Calculated properties

compound	space group	system	method	remark	formation enthalpy [eV]
ZrTi₃Pt₄Si₄	Pm	Zr_Pt⁰ defect (site 2 of 4), relative to the pure elements, supercell of 24 atoms	rev-vdW-DF2	doubtful: it includes the strain energy of another functional's geometry	2.52